Simulation summary

| formula | symmetry | case | theory | remark | result |
|---|---|---|---|---|---|
| Ca2MgTeO6 | C2/m | - | DFT-r2SCAN | - | ε(0) 15.9 |
| Sc2PdAg | P4/mmm | - | DFT-r2SCAN | - | (ρλ)_ab 8.021 10⁻¹⁶ Ω m²; ρλ along the c-axis 8.227 10⁻¹⁶ Ω m² |
| MgPuBr6 | P-31m | - | r²SCAN+rVV10 shifted to the HSE06 gap | - | static refractive index n(0) 1.95; ion-clamped dielectric constant 3.81; refractive index at a wavelength of 589 nm 2.13; birefringence Δn at long wavelengths 0.144; 589 nm birefringence 0.371; photon energy hν at the 1 per micron onset of direct absorption 2.10 eV |
| Pd2Si/InAs(110) | - | - | DFT-r2SCAN | - | interface energy per unit area 0.724 J/m^2 |
| Ca2PdCu4Ga3 | P-4m2 | - | DFT-r2SCAN | - | Cu–Ga nearest-neighbor distance 2.41 angstrom; Pd–Cu nearest-neighbor distance 2.53 angstrom; Ca–Cu nearest-neighbor distance 3.08 angstrom |
| C19H15O2P | P-1 | - | r²SCAN+rVV10 | - | me* (8° from [100]) 5.6 m_0; electron effective mass m* along a direction tilted 23° from the reciprocal axis b* 24 m_0; me* at 16° from [01−1] 33 m_0 |
| SiGe(110) [F-43m]/CaZrO3(100) [Pnma] heterojunction | - | - | r²SCAN+rVV10 with HSE06 band edges | - | valence band lineup (film measured from the substrate) 4.13 eV; conduction band lineup (film measured from the substrate) -0.50 eV |
| Ag2CuAsO4 | P1 | - | DFT-r2SCAN | signs depend on the cell's orientation | piezoelectric polarisation per unit strain, e31 -0.20 C/m2; piezoelectric polarisation per unit strain, e32 0.14 C/m2; piezoelectric polarisation per unit strain, e33 0.05 C/m2; piezoelectric polarisation per unit strain, e34 -0.04 C/m2; piezoelectric polarisation per unit strain, e35 -0.26 C/m2; piezoelectric polarisation per unit strain, e36 0.34 C/m2 |
| LaCu4 | I-4m2 | - | DFT-r2SCAN | metallic, and in good metals electrons carry most of the heat | bulk modulus divided by modulus of rigidity 3.11; vl 4.14 km s⁻¹; transverse sound velocity 1.96 km s⁻¹; vm 2.21 km s⁻¹; ΘD 258 K; minimum lattice thermal conductivity 0.69 W/mK |
| chalcopyrite CdSiAs2 | I-42d | Cd on As's site | r²SCAN with HSE06 band edges | - | number of unpaired electrons per defect of charge +1 0.00; number of unpaired electrons per defect of charge 0 1; number of unpaired electrons per defect of charge -1 0.00 |
| Cr2PaSe6 | C2/m | - | r²SCAN+rVV10 | - | Cr–Se nearest-neighbor distance 2.45 angstrom; Pa–Se nearest-neighbor distance 2.75 angstrom |
| Rb2TaCl6 | I4/mmm | - | r²SCAN+rVV10 shifted to the HSE06 gap | - | static refractive index n(0) 1.82; ion-clamped dielectric constant 3.32; refractive index at a wavelength of 589 nm 1.85; birefringence Δn at long wavelengths 0.028; 589 nm birefringence 0.015; photon energy hν at the 1 per micron onset of direct absorption 1.62 eV |
| C9H14N2O2S | P-1 | - | r²SCAN+rVV10 | - | energy spacing of the two uppermost valence bands 0.04 eV |
| F-43m GaP(111)A on F-43m GaAs(111)B, fit 4 | - | - | r²SCAN+rVV10 | - | separation work 2.66 J/m^2; minimum film–substrate interatomic distance 2.39 angstrom; dipole at the interface -0.34 eV |
| Y4AuAsSe2 | P2/m | neutral missing Y atom (next to 2 As, 1 Au and 3 Se), 32-atom cell, from the pure elements | DFT-PBEsol | - | formation enthalpy 3.11 eV |
| HfZrO4 | Pc | complex formed by a substitutional Ta impurity at the Hf site and a substitutional Y impurity at the Hf site, an ordered alloy | DFT-r2SCAN | some electrons of Ta_Hf–Y_Hf(-4) may be the host's own | ε(−/4−) − Ev 4.42 eV |